Computed values

Task: estimate the DFT-r2SCAN result for LaRuIrP2 (P4/nmm).
Answer: hull distance 0.0 meV/atom, cohesion energy 5.99 eV atom⁻¹, N(EF) 0.29 per eV per atom, bare Sommerfeld coefficient 3.40 mJ/(mol K²), theoretical density 9.66 g cm⁻³ and E_form (SOC) -1.158 eV atom⁻¹

Q: What does DFT-r2SCAN give for CrRh5As (P4/mmm)?
A: The hull distance is 94 meV/atom, the cohesion energy is 5.01 eV atom⁻¹, the N(EF) is 0.79 per eV per atom, the bare Sommerfeld coefficient is 13.02 mJ/(mol K²) and the theoretical density is 10.58 g cm⁻³.